Computed values

At the CHGNet 0.3.0 (machine-learned potential) level, Pb$_{2}$TiNbO$_{6}$ in P4/mmm shows a unit-cell volume (Z = 1) of 133.2 Å³.
According to r2SCAN+D3(BJ), C$_{7}$H$_{5}$BrTe$_{2}$ in P2$_{1}$ has a unit-cell volume of 443.7 Å³ and a number of formula units Z of 2.
At the r2SCAN level, NbW in Cmmm shows a unit-cell volume of 67.15 Å³ and a number of formula units Z of 2.
At the HSE06 level, wurtzite ZnO in P6$_{3}$mc shows a unit-cell volume of 47.77 Å³ and a number of formula units Z of 2.
At the HSE12s level, Hf$_{4}$TiMo in Amm2 shows a unit-cell volume (Z = 2) of 247.6 Å³ and a volume per atom of 20.63 Å³.
At the r2SCAN level, Pb$_{2}$BiNbO$_{6}$ in P4/mmm shows a unit-cell volume (Z = 1) of 151.9 Å³.
According to r2SCAN+rVV10, Rb$_{7}$Na$_{3}$Er$_{4}$(IO$_{3}$)F$_{21}$ in R3 has a unit-cell volume (hexagonal axes) of 1987 Å³, a number of atoms in the cell of 117 and a volume per atom of 16.98 Å³.
At the r2SCAN level, LiCu3 in Cmmm shows a unit-cell volume (8 atoms) of 92.88 Å³.
According to PBEsol+D3(BJ), K$_{2}$CdSnBi$_{2}$ in P3m1 has a unit-cell volume of 220.3 Å³ and a number of formula units Z of 1.
According to HSE06+D3, ZnBeSi2N4 in Pc has a unit-cell volume (Z = 2) of 145.0 Å³ and a volume per atom of 9.060 Å³.
According to PBEsol, ZrOSe in P4/nmm has a unit-cell volume (Z = 2) of 87.45 Å³.
According to r2SCAN, PtCu$_{2}$AuZn$_{4}$ in Pmm2 has a unit-cell volume (Z = 1) of 110.0 Å³.
According to r2SCAN, SrCu6Ga6 in Immm has a unit-cell volume of 386.1 Å³ and a number of formula units Z of 2.
At the r2SCAN level, CaNiAl$_{3}$ in I4mm shows a unit-cell volume (10 atoms) of 184.2 Å³.
At the r2SCAN level, Ti$_{3}$Cr$_{2}$Si$_{2}$C$_{7}$ in R3m shows a unit-cell volume (hexagonal axes) of 493.1 Å³ and a number of atoms in the cell of 42.
According to HSE06, MgPt$_{2}$Si in I4/mmm has a unit-cell volume of 115.9 Å³ and a number of formula units Z of 2.
According to PBEsol, SrInN in P4/nmm has a unit-cell volume (Z = 2) of 121.6 Å³ and a volume per atom of 20.26 Å³.
At the r2SCAN level, InGa$_{2}$AsNSb in P1 shows a unit-cell volume of 257.8 Å³, a number of atoms in the cell of 12 and a volume per atom of 21.48 Å³.
According to PBE, Mn$_{4}$Sn$_{2}$P in I4/mcm has a unit-cell volume of 428.4 Å³ and a number of formula units Z of 4.
According to rVV10, Sn2O3 in R-3 has a unit-cell volume (hexagonal axes, 30 atoms) of 518.7 Å³ and a volume per atom of 17.29 Å³.
At the PBE level, perovskite KNiF$_{3}$ shows a unit-cell volume of 66.90 Å³ and a number of atoms in the cell of 5.
According to PBEsol, LuMn$_{2}$O$_{6}$ in P$\bar{3}$1m has a unit-cell volume (Z = 1) of 96.03 Å³.
According to r2SCAN, PdCu$_{2}$Zn$_{3}$ in P4/mmm has a unit-cell volume (6 atoms) of 77.82 Å³.
According to PBEsol, Pb3Sn2SeTe4 in I4mm has a unit-cell volume (20 atoms) of 630.6 Å³.